Computed values

Ba2BiTaO6 (R-3)
functional: DFT (PBE)
unit cell volume (hexagonal axes, 30 atoms): 486.0 Å³
volume per atom: 16.20 Å³